Task: estimate the rigid-ion Morse (force field) result for wurtzite magnesium oxide [No. 186].
Answer: unit cell volume (4 atoms) 48.24 Å³

Task: estimate the DFT-r2SCAN result for AcCu₂NaF₈ [No. 97].
Answer: unit cell volume (24 atoms) 333.8 Å³ and volume per atom 13.91 Å³

Task: estimate the DFT (LDA) result for PtCo [No. 166].
Answer: unit cell volume (hexagonal axes) 76.71 Å³ and number of formula units Z 3

Q: What does DFT-PBEsol give for Ru₃V [No. 221]?
A: The unit cell volume is 53.05 Å³, the number of formula units Z is 1 and the volume per atom is 13.26 Å³.

Task: estimate the r2SCAN+rVV10 result for Na₂GeSeCl₂ [No. 31].
Answer: unit cell volume (12 atoms) 271.6 Å³ and volume per atom 22.63 Å³

Q: What does PBEsol+D3(BJ) give for Rb₂NaTeF [No. 123]?
A: The unit cell volume is 137.6 Å³, the number of formula units Z is 1 and the volume per atom is 27.51 Å³.

Q: What does PET-OMat-S (machine-learned potential) give for Mn₂HfAs₂ [No. 139]?
A: The unit cell volume is 150.3 Å³, the number of atoms in the cell is 10 and the volume per atom is 15.03 Å³.

Q: What does DFT-HSE06 give for W₂NbCsO₉ [No. 35]?
A: The unit cell volume (Z = 2) is 376.7 Å³.

Task: estimate the rev-vdW-DF2 result for GeBi₃SbTe₇ [No. 156].
Answer: unit cell volume (Z = 1) 393.8 Å³

Task: estimate the DFT-HSE06 result for RhCuAl4 [P4/mcc].
Answer: unit cell volume (Z = 2) 185.4 Å³ and volume per atom 15.45 Å³

Q: What does DFT-r2SCAN give for MoCoAs₂ [No. 194]?
A: The unit cell volume (Z = 2) is 118.5 Å³ and the volume per atom is 14.82 Å³.

Q: What does DFT-PBEsol give for AgZr₂Hf [No. 123]?
A: The unit cell volume is 82.60 Å³ and the number of atoms in the cell is 4.